formula & space group & system & theory & remark & result & observed \\
\hline
Dy2O3 & Ia-3 & B on O's site & r2SCAN with HSE06 band edges & further charges may be stable; 4f levels left out & transition level above valence band (-1/-2) 5.19 eV; transition level below conduction band (-1/-2) 0.29 eV; transition level above valence band (-2/-3) 5.32 eV; transition level below conduction band (-2/-3) 0.17 eV & - \\
monoclinic SnGeSi$_{4}$N$_{8}$ & Pm & +1% uniaxial strain along [100], other dimensions held & r2SCAN & doubtful & hole mass (harmonic mean over directions) 1.370 m_e & - \\
Ba2UOsO8 & P-1 & - & r2SCAN with spin–orbit coupling & - & valence spin splitting 0.00 meV; valence spin splitting coefficient α 0.00 eV Å; conduction spin splitting 0.00 meV; conduction spin splitting coefficient α 0.00 eV Å & - \\
cubic NaBr (100) on top of tetragonal MgF$_{2}$ (100) & - & - & r2SCAN+rVV10 & - & work of separation 0.211 J/m²; shortest distance across 2.42 Å; interface dipole -0.135 eV & - \\
amorphous Nb$_{0.78}$Si$_{0.15}$Ti$_{0.07}$O$_{2.39}$ & - & - & r2SCAN+rVV10 & a learned potential made the glass; the cells have voids; this method failed its lab check; its conductivities tend to be low & Allen-Feldman thermal conductivity (600 K) 0.838 W/(m K) & - \\
tetragonal HfSiS (001) on top of cubic Cu$_{3}$VS$_{4}$ (100) & - & - & r2SCAN+rVV10 & - & shortest distance across 2.36 Å & - \\
cubic SrO & I$\bar{4}$3d & - & r2SCAN & - & density 4.14 g/cm³; energy above competing phases 334 meV/atom; cohesive energy 4.96 eV/atom & SrO (Fm-3m): cohesive energy = 5.2 eV per atom (atomization enthalpy at 298 K, from measured heats, thermochemical cycle); SrO (cubic, Fm-3m): density = 5.1 g/cm³ (298 K) \\
triclinic Ag$_{2}$CrCl$_{6}$(01$\bar{2}$) slab & P$\bar{1}$ & - & r2SCAN+rVV10 & - & surface energy 0.26 J/m² & - \\